DFT results

r²SCAN run on Ta3NbSn (C2/c) finished: plasma frequency = 2.63 eV, vF,rms = 2.52 ×10⁵ m/s, ρλ = 19.5 ×10⁻¹⁶ Ω m², minimum unscreened plasma frequency = 2.28 eV, largest principal value of ωp = 2.91 eV, best-axis ρλ = 15.8 ×10⁻¹⁶ Ω m²